First-principles data

Cu2SiSeS2 (space group Imm2), electrons / r2SCAN + spin-orbit coupling (remark: The undoped crystal's own electrons and holes change the coefficient by 10 μV/K or more up to 10¹⁸ per cm³ at 600 K and up to 10¹⁹ at 900 K, and the second set's often at heavier doping and lower temperature too. Those values hang on the gap, and on giving electrons and holes the same relaxation time. r2SCAN usually makes a gap too narrow. HSE06 gives these bands a gap of 1.26 eV) / maximum power factor divided by relaxation time at room temperature 11 ×10¹⁰ W/(m K² s) / maximum power factor divided by relaxation time at 600 K 33 ×10¹⁰ W/(m K² s) / maximum power factor divided by relaxation time at 900 K 54 ×10¹⁰ W/(m K² s)
LaSn₂ (space group #65) / r2SCAN / imaginary dielectric function ε_2 (interband only) at 3 eV 12 / imaginary dielectric function ε_2 (interband only) at 5 eV 8.8
YAuO₃ (space group #11) / HSE06 / calculated band-gap energy 2.67 eV
Zr₂Ti₃Nb₂ (space group #12) / r2SCAN / resistivity × MFP, worst axis 15.6 ×10⁻¹⁶ Ω m² / spin polarization of the current -4 %
Co3MnSe4 (space group P-3m1) / r2SCAN+rVV10 / crystal density 6.36 g/cc / decomposition energy (negative if stable) 226 meV per atom / energy of cohesion 3.89 eV atom⁻¹ / density of states at the Fermi level 0.37 per eV per atom
Na2Zn2SiS5 (space group P21) / r2SCAN (remark: without LO-TO splitting) / highest Γ-point phonon frequency 546 1/cm
Ni₂AlSi (space group #194) / r2SCAN / average Bader volume of Ni 14.7 Å³ / average Bader volume of Al 5.7 Å³ / average Bader volume of Si 12.8 Å³
ordered Sn₀.₂₅Si₀.₇₅ (space group #166), keeping the GeSi₃ lattice / PBEsol (remark: without LO-TO splitting) / highest Γ-point phonon frequency 536 1/cm
Ca₂AuAg (space group #123) / MACE-MPA-0 (machine-learned potential) / lowest zone-centre optic mode frequency (negative when imaginary) 31.28 1/cm
CdNiGe₂O₆ (space group #15) / r2SCAN+U / formation energy relative to the convex hull 9 meV per atom / crystal density 5.84 g/cc
KNaTeF6 (space group P312) / r2SCAN shifted to the HSE06 gap / E_onset (direct absorption, α = 1/μm) 5.29 eV / calculated energy difference ΔE (absorption onset minus band gap) 0.06 eV / E_onset (direct absorption, α = 10/μm) 5.43 eV / absorption coefficient at 589 nm from direct transitions 0.00 per μm / limiting efficiency of a 0.5-micrometre-thick solar cell based on the direct absorption spectrum 0.0 %
NiMnS4 (space group C2/m) / r2SCAN+rVV10 / rms displacement u_rms of Ni along [100] at T = 298 K 0.099 Å / square root of the b-axis mean-square displacement of Ni at 298 K 0.073 Å / √⟨u_c²⟩ of Ni at 298 K 0.076 Å / rms displacement u_rms of Mn along [100] at T = 298 K 0.103 Å / square root of the b-axis mean-square displacement of Mn at 298 K 0.076 Å / √⟨u_c²⟩ of Mn at 298 K 0.083 Å
ScTiIr₂ (space group #123) / r2SCAN / real part of the dielectric constant at a wavelength of 633 nm 2.0 / imaginary part of the dielectric constant at a wavelength of 633 nm 18
RbOs₂O₆ (space group #227) / r2SCAN (remark: The state that began with all its spins parallel has lost its moments, and lies 56 meV per spin above this order in r2SCAN, which is far less than parallel spins do in the model. So its spins don't follow the model, and none of these values can be relied on) / Weiss temperature -861 K
CuGaSn3O8 (space group Cm) / PBEsol / length of lattice vector a 9.505 Å / lattice parameter b 6.192 Å / c 5.425 Å
Nb2GaC MAX phase (space group P63/mmc), -1.2% biaxial strain in the (11-20) plane / PBEsol (remark: without LO-TO splitting) / highest Γ-point phonon frequency 676 1/cm